First-principles data

At the hybrid DFT (HSE06) level, lithium potassium tungstate (KLiWO4) [P63] shows a volume of the unit cell of 253.8 Å³ and a number of atoms in the cell of 14.
At the r²SCAN+rVV10 level, Ca2GaAlSi2 [P-6m2] shows a cell volume of 130.0 Å³ and a number of formula units Z of 1.
According to DFT (r2SCAN), Lu2MnAu2 [P4/mbm] has a unit-cell volume (10 atoms) of 217.3 Å³.
At the r²SCAN+rVV10 level, Sn3TeS6 [C2] shows a volume of the unit cell of 1566 Å³ and a number of formula units Z of 6.
According to DFT-PBEsol, LaRu2SiGeN [I4mm] has a unit cell volume of 197.2 Å³, a number of formula units Z of 2 and a volume per atom of 16.44 Å³.
At the DFT-PBEsol level, TiVSi2C4 [Pm] shows a unit cell volume of 89.31 Å³, a number of formula units Z of 1 and a volume per atom of 11.16 Å³.
According to r²SCAN+rVV10, SrO2 [C2/c] has a volume of the unit cell (Z = 4) of 172.2 Å³.
According to r²SCAN+rVV10, Ni2CuAl6 [Immm] has a conventional cell volume (18 atoms) of 272.3 Å³.
According to DFT (LDA), AlB2-type magnesium diboride [P6/mmm] has a volume of the conventional unit cell of 27.66 Å³, a number of atoms in the cell of 3 and a volume per atom of 9.220 Å³.
According to DFT-PBEsol, Si5C [P3m1] has a unit-cell volume (Z = 1) of 99.28 Å³.
At the DFT (r2SCAN) level, RhCo2Al3 [P4/mmm] shows a cell volume of 71.91 Å³, a number of atoms in the cell of 6 and a volume per atom of 11.99 Å³.
At the DFT (r2SCAN) level, Si2CGe [Pmn21] shows a cell volume of 118.8 Å³, a number of atoms in the cell of 8 and a volume per atom of 14.85 Å³.
According to hybrid DFT (HSE06), La2W4SiGe3C2 [I4mm] has a unit-cell volume of 399.7 Å³ and a number of formula units Z of 2.
According to DFT (LDA), MgRh2Al [Fm-3m] has a unit cell volume (16 atoms) of 214.6 Å³ and a volume per atom of 13.41 Å³.
At the PET-OMat-S (machine-learned potential) level, TiVWFe7Co2 [Cm] shows a volume of the conventional unit cell of 273.7 Å³ and a number of formula units Z of 2.
According to SevenNet-0 (machine-learned potential), Pt2Cu3 [P-3m1] has a unit cell volume of 77.60 Å³ and a number of formula units Z of 1.
At the DFT-PBEsol level, Cu2MnAl Heusler alloy [Fm-3m] shows a unit cell volume of 199.4 Å³, a number of formula units Z of 4 and a volume per atom of 12.46 Å³.
According to DFT (LDA), MgB2S4 [I4/m] has a unit cell volume of 226.9 Å³, a number of formula units Z of 2 and a volume per atom of 16.21 Å³.
At the HSE06+D3(BJ) level, C6H14N2O10 [P-1] shows a volume of the conventional unit cell of 270.6 Å³, a number of formula units Z of 1 and a volume per atom of 8.455 Å³.
According to hybrid DFT (HSE06), NbCo2Cu [P4/mmm] (remark: doubtful: a missing or small moment may come from starting with too little spin, or none) has a unit-cell volume (4 atoms) of 47.92 Å³ and a volume per atom of 11.98 Å³.
According to DFT-PBE, wurtzite indium arsenide has a volume of the conventional unit cell of 118.4 Å³, a number of formula units Z of 2 and a volume per atom of 29.61 Å³.
At the MACE-MPA-0+D3(BJ) (machine-learned potential) level, Hf3TiO8 [R-3m] shows a unit cell volume (hexagonal axes) of 372.4 Å³ and a number of atoms in the cell of 36.
According to r²SCAN+U, γ-manganese dioxide [C2/m] has a cell volume V of 174.4 Å³ and a number of atoms in the cell of 18.
According to DFT-PBE, Sn2GeSi [Pm] has a volume of the unit cell of 459.6 Å³ and a number of atoms in the cell of 16.
According to DFT-PBEsol, MgZnSe2 [P3m1] has a volume of the conventional unit cell of 97.02 Å³ and a number of formula units Z of 1.
At the EAM (force field) level, TiMg [P-6m2] shows a cell volume of 39.08 Å³ and a number of formula units Z of 1.
According to MACE-MPA-0 (machine-learned potential), TaZnGa2 [P4/mmm] has a unit cell volume of 63.10 Å³ and a number of atoms in the cell of 4.
At the DFT-PBEsol level, MgSn2Sb2 [Cmc21] shows a cell volume (Z = 4) of 548.9 Å³ and a volume per atom of 27.44 Å³.
According to r²SCAN+rVV10, C13H20ClGaN2O2 [P-1] has a cell volume V of 696.5 Å³ and a number of formula units Z of 2.
According to MACE-MPA-0 (machine-learned potential), KAu2P [I-42d] (remark: doubtful) has a cell volume (16 atoms) of 505.8 Å³ and a volume per atom of 31.62 Å³.
At the DFT (r2SCAN) level, La5Pb3 [P63/mcm] shows a cell volume of 569.3 Å³ and a number of formula units Z of 2.
At the DFT-PBEsol level, K3TaNb2O9 [P4/mmm] shows a unit cell volume (Z = 1) of 190.2 Å³ and a volume per atom of 12.68 Å³.